Calculated properties

| Compound | Symmetry | Method | Highest mode slope [cm-1/GPa] | Highest mode Gruneisen parameter | Least Gruneisen parameter of modes from 50 cm-1 | Bulk modulus [GPa] | measured |
|---|---|---|---|---|---|---|---|
| MoW7 | #166 | r2SCAN | 1.6 | 2.00 | 0.9 | 316 | - |
| Sc3Ti5N8 | R-3m | r2SCAN | 3.2 | 1.28 | 1.07 | 263 | - |
| Pt5Mn | #65 | r2SCAN | 2.1 | 2.36 | 2.36 | 239 | - |
| CuAgBa4O6 | #63 | r2SCAN | 5.4 | 0.72 | 0.2 | 80 | - |
| PrCuIn | P-62m | r2SCAN | 5.0 | 2.20 | 1.4 | 72 | - |
| Cd4SeS3 | R3m | r2SCAN+rVV10 | 6.5 | 1.31 | 0.8 | 61 | - |
| SnSr3Se4 | #25 | r2SCAN+rVV10 | 5.7 | 1.50 | -1.0 | 45 | - |
| anticotunnite Li2O | - | r2SCAN | 6.8 | 0.80 | 0.21 | 80 | bulk modulus = 188 GPa (anti-cottunite) |